DFT results

## ilmenite-type CuVO3 (R-3, no. 148)
r²SCAN results
hole effective mass in the Fröhlich model: 3.9 m_e
Fröhlich effective mass for electrons: 2.1 m_e

## Ag2CdSiTeS3 (Cm, no. 8)
r²SCAN results
hole effective mass in the Fröhlich model: 0.93 m_e
Fröhlich effective mass for electrons: 0.19 m_e

## Ta3N5 (Cmcm)
r²SCAN results
hole effective mass in the Fröhlich model: 0.60 m_e
Fröhlich effective mass for electrons: 0.63 m_e

## KHoS2 (R-3m, no. 166)
r²SCAN results
hole effective mass in the Fröhlich model: 0.81 m_e
Fröhlich effective mass for electrons: 0.60 m_e

## MgHfO3 (R3c)
r²SCAN results
hole effective mass in the Fröhlich model: 3.7 m_e
Fröhlich effective mass for electrons: 0.80 m_e